Calculated properties

| formula | space group | method | reflection dip wavelength λ_dip [nm] | dip reflectance [%] |
|---|---|---|---|---|
| ZnAg₃La | #107 | r2SCAN | 500 | 57 |
| IrRu₃ | #25 | r2SCAN | 700 | 65 |
| Rh₂Hf₂Mg | #127 | r2SCAN | 610 | 42 |
| Ga₄AgMg | #216 | r2SCAN | 520 | 72 |
| Ti6C3O2N | C2/m | r2SCAN | 470 | 24 |
| AgRhMg₅ | #123 | r2SCAN | 510 | 58 |
| Sr2PdAu3Sb4 | P-4m2 | r2SCAN+rVV10 | 570 | 42 |
| PtPd₂Hf | #139 | r2SCAN | 720 | 45 |
| Zn₄Pt₂Ca | #136 | r2SCAN | 420 | 46 |
| Ga₅AuMg | #123 | r2SCAN | 570 | 75 |
| Zn₆LaCa₅ | #65 | r2SCAN | 690 | 57 |
| Au₃Pd₄Sc₂ | #12 | r2SCAN | 670 | 48 |
| Zn₃TcZr₄ | #123 | r2SCAN | 420 | 49 |
| AlCrY₂C | #123 | r2SCAN | 440 | 42 |
| SbP₂ | #12 | r2SCAN+rVV10 | 520 | 34 |
| Al₃PtPd₂ | #123 | r2SCAN | 520 | 24 |
| Ga₂MnMg | #123 | r2SCAN | 440 | 60 |
| Pd₂LaP | #63 | r2SCAN | 600 | 37 |
| Zn₂IrLa | #160 | r2SCAN | 460 | 51 |
| ZnPtCa | #62 | r2SCAN | 690 | 51 |
| YAu2InGa | P4/nmm | r2SCAN | 480 | 46 |
| HfIn2 | Cmcm | r2SCAN | 660 | 53 |
| Cu₃Ni₂Ti₃ | #189 | r2SCAN | 480 | 51 |
| MgCa₂Sr₂ | #139 | r2SCAN | 460 | 46 |
| Sn₂Rh₃Mg₂ | #166 | r2SCAN | 390 | 34 |
| Pt₃PdLa₄ | #25 | r2SCAN | 510 | 41 |
| ordered TaW₀.₅Mo₁.₅ | #65 | r2SCAN | 520 | 51 |
| BaAu2AsSe4 | I222 | r2SCAN+rVV10 | 430 | 27 |
| Ga₄PdRhSr₂ | #38 | r2SCAN | 390 | 38 |
| AlAgBa | #12 | r2SCAN | 550 | 49 |
| Y₃PTe₂ | #12 | r2SCAN+rVV10 | 620 | 20 |
| Sn₂LaSb₂ | #63 | r2SCAN+rVV10 | 400 | 58 |